Within PBEsol, SrMgS2O8 in P-3m1, trigonal is found to have a conventional cell volume of 157.8 Å³, a number of atoms in the cell of 12 and a volume per atom of 13.15 Å³. thallium antimony ditelluride in R-3m, rhombohedral was studied in r2SCAN+rVV10, where its conventional cell volume (hexagonal axes, Z = 6) equals 794.6 Å³. Within r²SCAN, In5AlP4Sb2 in Pmm2, orthorhombic is found to have a conventional cell volume of 331.6 Å³, a number of atoms in the cell of 12 and a volume per atom of 27.63 Å³. Within r2SCAN+SOC, Cu8Al in I4/mmm, tetragonal is found to have a conventional cell volume (18 atoms) of 211.0 Å³.